Simulation summary

[spin-polarised G₀W₀@r2SCAN (with r2SCAN+U's spin-orbit coupling added)] monoclinic AlAsNiO5 in No. 15, start: r²SCAN: E_g (r²SCAN+G₀W₀+SOC) = 4.98 eV, energy separation between spin-up and spin-down conduction band minima from single-shot GW on r2SCAN with SOC = 0.00 eV, onset of unoccupied d states measured from the conduction band bottom (G0W0+SOC, r2SCAN starting point) = 0.00 eV